First-principles data

| Crystal | Space group | Functional | Least direct gap by evGW0 [eV] |
|---|---|---|---|
| orthorhombic Be2GeN4Si | No. 31 | evGW0 from r²SCAN | 6.71 |
| orthorhombic silicon monoselenide (SiSe) | No. 36 | evGW0 from r²SCAN | 1.54 |